We ran r²SCAN on trigonal RbKPtC2 [P3m1] and found that its conventional cell volume (5 atoms) is 125.5 Å³. We ran PBE on tetragonal HfZr3S8 [I-42m] and found that its conventional cell volume (24 atoms) is 502.5 Å³. When triclinic Cu2HgO4 [P-1] is calculated with r²SCAN, the conventional cell volume is 92.05 Å³ and the number of atoms in the cell is 7. We ran LDA on ScCuS2 [P3m1] and found that its conventional cell volume is 67.97 Å³, its number of atoms in the cell is 4 and its volume per atom is 16.99 Å³.